SnGa4Sb2Se in I-42m, No. 121
functional: HSE06 with spin–orbit coupling
intrinsic S at room temperature: -693 uV/K
intrinsic S at 600 K: -349 uV/K
intrinsic S at 900 K: -244 uV/K

CsGa3 in I-4m2
functional: r2SCAN with spin–orbit coupling
remark: The undoped crystal's own electrons and holes change the coefficient by 10 μV/K or more up to 10¹⁹ per cm³ at 600 K and up to 10²⁰ at 900 K, and the second set's often at heavier doping and lower temperature too. Those values hang on the gap, and on giving electrons and holes the same relaxation time. r2SCAN usually makes a gap too narrow. HSE06 gives these bands a gap of 0.43 eV
intrinsic S at room temperature: 43 uV/K
intrinsic S at 600 K: 50 uV/K
intrinsic S at 900 K: 29 uV/K

Zn4NaAs3 in R-3m, No. 166
functional: r2SCAN with spin–orbit coupling
remark: The undoped crystal's own electrons and holes change the coefficient by 10 μV/K or more up to 10¹⁹ per cm³ at 600 K and up to 10²⁰ at 900 K, and the second set's often at heavier doping and lower temperature too. Those values, of which some even have their sign reversed, hang on the gap, and on giving electrons and holes the same relaxation time. r2SCAN usually makes a gap too narrow. HSE06 gives these bands a gap of 0.66 eV
Seebeck coefficient Sa of the undoped material at room temperature: -108 uV/K
Seebeck coefficient Sa of the undoped material at 600 K: -170 uV/K
Seebeck coefficient Sa of the undoped material at 900 K: -163 uV/K
thermoelectric power of the undoped crystal parallel to the c axis at room temperature: -566 uV/K
thermoelectric power of the undoped crystal parallel to the c axis at 600 K: -365 uV/K
thermoelectric power of the undoped crystal parallel to the c axis at 900 K: -285 uV/K

SnGa2CdAs4 in I-42m, No. 121
functional: HSE06 with spin–orbit coupling
intrinsic S at room temperature: -759 uV/K
intrinsic S at 600 K: -384 uV/K
intrinsic S at 900 K: -247 uV/K

BiInSeS2 in P21/m
functional: HSE06 with spin–orbit coupling
thermopower S (undoped, best-conducting direction, 900 K): -463 uV/K

BiSiTe3 in R-3, No. 148
functional: r2SCAN with spin–orbit coupling
remark: The undoped crystal's own electrons and holes change the coefficient by 10 μV/K or more up to 10¹⁹ per cm³ at 600 K and up to 10¹⁹ at 900 K, and the second set's often at heavier doping and lower temperature too. Those values, of which some even have their sign reversed, hang on the gap, and on giving electrons and holes the same relaxation time. r2SCAN usually makes a gap too narrow. HSE06 gives these bands a gap of 0.39 eV
intrinsic S at room temperature: -254 uV/K
intrinsic S at 600 K: -128 uV/K
intrinsic S at 900 K: -59 uV/K

In4Ba5Te4S7 in Imm2, No. 44
functional: r2SCAN with spin–orbit coupling
intrinsic S at 900 K: -556 uV/K

SnAg2SrSe4 in I222, No. 23
functional: HSE06 with spin–orbit coupling
thermoelectric power of the undoped crystal parallel to the c axis at room temperature: -420 uV/K
thermoelectric power of the undoped crystal parallel to the c axis at 600 K: -229 uV/K
thermoelectric power of the undoped crystal parallel to the c axis at 900 K: -156 uV/K

PrLi3Sb2 in P-3m1, No. 164
functional: r2SCAN with spin–orbit coupling
remark: The undoped crystal's own electrons and holes change the coefficient by 10 μV/K or more up to 10¹⁹ per cm³ at 300 K, up to 10²⁰ at 600 K and up to 10²⁰ at 900 K, and the second set's often at heavier doping and lower temperature too. Those values, of which some even have their sign reversed, hang on the overlap, and on giving electrons and holes the same relaxation time. r2SCAN can close a real gap. In the DFT code and without spin-orbit coupling, HSE06 gives these bands a gap of 0.07 eV
intrinsic S at room temperature: -39 uV/K
intrinsic S at 600 K: -36 uV/K
intrinsic S at 900 K: -31 uV/K

potassium tetrabromopalladate in P4/mmm, No. 123
functional: r2SCAN with spin–orbit coupling
remark: The undoped crystal's own electrons and holes change the coefficient by 10 μV/K or more up to 10¹⁸ per cm³ at 900 K, and the second set's often at heavier doping and lower temperature too. Those values hang on the gap, and on giving electrons and holes the same relaxation time. r2SCAN usually makes a gap too narrow. HSE06 gives these bands a gap of 2.42 eV
Seebeck coefficient Sa of the undoped material at 900 K: -812 uV/K
thermoelectric power of the undoped crystal parallel to the c axis at 900 K: 644 uV/K

PtFeZr2Sb2 in I-42d, No. 122
functional: r2SCAN with spin–orbit coupling
remark: The undoped crystal's own electrons and holes change the coefficient by 10 μV/K or more up to 10¹⁸ per cm³ at 900 K, and the second set's often at heavier doping and lower temperature too. Those values hang on the gap, and on giving electrons and holes the same relaxation time. HSE06 gives these bands a gap of 1.54 eV
Seebeck coefficient Sa of the undoped material at 600 K: 277 uV/K
Seebeck coefficient Sa of the undoped material at 900 K: 141 uV/K
thermoelectric power of the undoped crystal parallel to the c axis at 600 K: -828 uV/K
thermoelectric power of the undoped crystal parallel to the c axis at 900 K: -585 uV/K

AuLaO in P4/nmm, No. 129
functional: HSE06 with spin–orbit coupling
intrinsic S at room temperature: -266 uV/K
intrinsic S at 600 K: -189 uV/K
intrinsic S at 900 K: -146 uV/K

TeSe2 in R-3m, No. 166
functional: r2SCAN with spin–orbit coupling
remark: The undoped crystal's own electrons and holes change the coefficient by 10 μV/K or more up to 10¹⁹ per cm³ at 300 K, up to 10²⁰ at 600 K and up to 10²⁰ at 900 K, and the second set's often at heavier doping and lower temperature too. Those values, of which some even have their sign reversed, hang on the gap, and on giving electrons and holes the same relaxation time. r2SCAN usually makes a gap too narrow. HSE06 gives these bands a gap of 0.25 eV
Seebeck coefficient Sa of the undoped material at room temperature: -119 uV/K
Seebeck coefficient Sa of the undoped material at 600 K: -35 uV/K
Seebeck coefficient Sa of the undoped material at 900 K: -24 uV/K
thermoelectric power of the undoped crystal parallel to the c axis at room temperature: -40 uV/K
thermoelectric power of the undoped crystal parallel to the c axis at 600 K: 47 uV/K
thermoelectric power of the undoped crystal parallel to the c axis at 900 K: 93 uV/K

ScNbPt2Sn2 in Pmn21
functional: r2SCAN with spin–orbit coupling
remark: The undoped crystal's own electrons and holes change the coefficient by 10 μV/K or more up to 10¹⁸ per cm³ at 600 K and up to 10¹⁹ at 900 K, and the second set's often at heavier doping and lower temperature too. Those values, of which some even have their sign reversed, hang on the gap, and on giving electrons and holes the same relaxation time. HSE06 gives these bands a gap of 0.88 eV
intrinsic S at room temperature: -114 uV/K
intrinsic S at 600 K: -57 uV/K
intrinsic S at 900 K: -42 uV/K

ordered Sn0.5Ge0.5Te in Pnma, No. 62
functional: HSE06 with spin–orbit coupling
b-axis Seebeck coefficient αb (undoped, T = 300 K): -470 uV/K
b-axis Seebeck coefficient αb (undoped, T = 600 K): -226 uV/K
b-axis Seebeck coefficient αb (undoped, T = 900 K): -151 uV/K

AgCuAl2Te4 in I-4
functional: r2SCAN with spin–orbit coupling
intrinsic S at 900 K: -432 uV/K

BiRuTe in P21/c
functional: HSE06 with spin–orbit coupling
thermopower S (undoped, best-conducting direction, 600 K): 180 uV/K
thermopower S (undoped, best-conducting direction, 900 K): 166 uV/K
intrinsic Seebeck coefficient along the second most conductive axis at 600 K: -26 uV/K
intrinsic Seebeck coefficient along the second most conductive axis at 900 K: 18 uV/K
Seebeck coefficient S of the undoped material at 600 K along the principal axis of lowest conductivity: 222 uV/K
Seebeck coefficient S of the undoped material at 900 K along the principal axis of lowest conductivity: 119 uV/K

Ag2GaAlO4 in I-4
functional: r2SCAN with spin–orbit coupling
remark: The undoped crystal's own electrons and holes change the coefficient by 10 μV/K or more up to 10¹⁸ per cm³ at 600 K and up to 10¹⁹ at 900 K, and the second set's often at heavier doping and lower temperature too. Those values, of which some even have their sign reversed, hang on the gap, and on giving electrons and holes the same relaxation time. r2SCAN usually makes a gap too narrow. HSE06 gives these bands a gap of 1.95 eV
intrinsic S at 600 K: -546 uV/K
intrinsic S at 900 K: -374 uV/K

Al2Te5 in C2/m, No. 12
functional: HSE06 with spin–orbit coupling
thermopower S (undoped, best-conducting direction, 900 K): -200 uV/K
intrinsic Seebeck coefficient along the second most conductive axis at 900 K: -87 uV/K
Seebeck coefficient S of the undoped material at 900 K along the principal axis of lowest conductivity: -142 uV/K

Y2MgTe4 in C2/m
functional: r2SCAN with spin–orbit coupling
remark: The undoped crystal's own electrons and holes change the coefficient by 10 μV/K or more up to 10¹⁸ per cm³ at 900 K, and the second set's often at heavier doping and lower temperature too. Those values hang on the gap, and on giving electrons and holes the same relaxation time. r2SCAN usually makes a gap too narrow. HSE06 gives these bands a gap of 1.25 eV
intrinsic S at 600 K: -38 uV/K
intrinsic S at 900 K: -30 uV/K

Pt2LaB in P6222, No. 180
functional: r2SCAN with spin–orbit coupling
remark: The undoped crystal's own electrons and holes change the coefficient by 10 μV/K or more up to 10²¹ per cm³ at 300 K, up to 10²¹ at 600 K and up to 10²¹ at 900 K, and the second set's often at heavier doping and lower temperature too. Those values, of which some even have their sign reversed, hang on the overlap, and on giving electrons and holes the same relaxation time. r2SCAN can close a real gap. HSE06 gives these bands no gap
Seebeck coefficient Sa of the undoped material at room temperature: -8 uV/K
Seebeck coefficient Sa of the undoped material at 600 K: -17 uV/K
Seebeck coefficient Sa of the undoped material at 900 K: -23 uV/K
thermoelectric power of the undoped crystal parallel to the c axis at room temperature: 10 uV/K
thermoelectric power of the undoped crystal parallel to the c axis at 600 K: 17 uV/K
thermoelectric power of the undoped crystal parallel to the c axis at 900 K: 20 uV/K

SnCu2BaSeS3 in P1, No. 1
functional: r2SCAN with spin–orbit coupling
remark: The undoped crystal's own electrons and holes change the coefficient by 10 μV/K or more up to 10¹⁸ per cm³ at 900 K, and the second set's often at heavier doping and lower temperature too. Those values hang on the gap, and on giving electrons and holes the same relaxation time. r2SCAN usually makes a gap too narrow. HSE06 gives these bands a gap of 1.97 eV
thermopower S (undoped, best-conducting direction, 600 K): -509 uV/K
thermopower S (undoped, best-conducting direction, 900 K): -320 uV/K
intrinsic Seebeck coefficient along the second most conductive axis at 600 K: -761 uV/K
intrinsic Seebeck coefficient along the second most conductive axis at 900 K: -496 uV/K
Seebeck coefficient S of the undoped material at 600 K along the principal axis of lowest conductivity: -901 uV/K
Seebeck coefficient S of the undoped material at 900 K along the principal axis of lowest conductivity: -616 uV/K

chalcopyrite CdSiSb2
functional: r2SCAN with spin–orbit coupling
remark: The undoped crystal's own electrons and holes change the coefficient by 10 μV/K or more up to 10¹⁹ per cm³ at 900 K, and the second set's often at heavier doping and lower temperature too. Those values hang on the gap, and on giving electrons and holes the same relaxation time. r2SCAN usually makes a gap too narrow. HSE06 gives these bands a gap of 0.84 eV
intrinsic S at room temperature: -502 uV/K
intrinsic S at 600 K: -248 uV/K
intrinsic S at 900 K: -169 uV/K

gold monochloride in I41/amd, No. 141
functional: r2SCAN with spin–orbit coupling
Seebeck coefficient Sa of the undoped material at 900 K: -675 uV/K
thermoelectric power of the undoped crystal parallel to the c axis at 900 K: -226 uV/K

ScNbS4 in C2/m
functional: r2SCAN with spin–orbit coupling
remark: The undoped crystal's own electrons and holes change the coefficient by 10 μV/K or more up to 10²⁰ per cm³ at 300 K, up to 10²⁰ at 600 K and up to 10²⁰ at 900 K, and the second set's often at heavier doping and lower temperature too. Those values, of which some even have their sign reversed, hang on the gap, and on giving electrons and holes the same relaxation time. r2SCAN usually makes a gap too narrow. HSE06 gives these bands a gap of 0.32 eV
Seebeck coefficient S of the undoped material at room temperature along the principal axis of lowest conductivity: 96 uV/K
Seebeck coefficient S of the undoped material at 600 K along the principal axis of lowest conductivity: 197 uV/K
Seebeck coefficient S of the undoped material at 900 K along the principal axis of lowest conductivity: 242 uV/K

PdSiSe3 in C2/m, No. 12
functional: r2SCAN with spin–orbit coupling
remark: The undoped crystal's own electrons and holes change the coefficient by 10 μV/K or more up to 10¹⁸ per cm³ at 900 K, and the second set's often at heavier doping and lower temperature too. Those values hang on the gap, and on giving electrons and holes the same relaxation time. r2SCAN usually makes a gap too narrow
intrinsic S at 600 K: -649 uV/K
intrinsic S at 900 K: -464 uV/K

ordered ZnSe0.8S0.2 in R3m, No. 160
functional: r2SCAN with spin–orbit coupling
Seebeck coefficient Sa of the undoped material at 900 K: -665 uV/K
thermoelectric power of the undoped crystal parallel to the c axis at 900 K: -970 uV/K

GaSr2GeP in P21/m, No. 11
functional: r2SCAN with spin–orbit coupling
remark: The undoped crystal's own electrons and holes change the coefficient by 10 μV/K or more up to 10¹⁸ per cm³ at 300 K, up to 10¹⁹ at 600 K and up to 10²⁰ at 900 K, and the second set's often at heavier doping and lower temperature too. Those values hang on the gap, and on giving electrons and holes the same relaxation time. r2SCAN usually makes a gap too narrow. HSE06 gives these bands a gap of 0.39 eV
Seebeck coefficient S of the undoped material at 600 K along the principal axis of lowest conductivity: -33 uV/K
Seebeck coefficient S of the undoped material at 900 K along the principal axis of lowest conductivity: -47 uV/K

scandium sesquisulfide in Fddd, No. 70
functional: HSE06 with spin–orbit coupling
Seebeck coefficient Sa of the undoped material at 900 K: -371 uV/K
b-axis Seebeck coefficient αb (undoped, T = 900 K): -331 uV/K
thermoelectric power of the undoped crystal parallel to the c axis at 900 K: -287 uV/K

MgCd3O4 in P-43m
functional: r2SCAN with spin–orbit coupling
remark: The undoped crystal's own electrons and holes change the coefficient by 10 μV/K or more up to 10¹⁸ per cm³ at 600 K and up to 10¹⁹ at 900 K, and the second set's often at heavier doping and lower temperature too. Those values, of which some even have their sign reversed, hang on the gap, and on giving electrons and holes the same relaxation time. r2SCAN usually makes a gap too narrow. HSE06 gives these bands a gap of 1.83 eV
intrinsic S at 600 K: -546 uV/K
intrinsic S at 900 K: -350 uV/K

Ca3AsN in Pnma, No. 62
functional: HSE06 with spin–orbit coupling
intrinsic S at 900 K: -119 uV/K

GeSbTe3 in R-3, No. 148
functional: HSE06 with spin–orbit coupling
Seebeck coefficient Sa of the undoped material at room temperature: -470 uV/K
Seebeck coefficient Sa of the undoped material at 600 K: -217 uV/K
Seebeck coefficient Sa of the undoped material at 900 K: -147 uV/K
thermoelectric power of the undoped crystal parallel to the c axis at 600 K: 102 uV/K
thermoelectric power of the undoped crystal parallel to the c axis at 900 K: 101 uV/K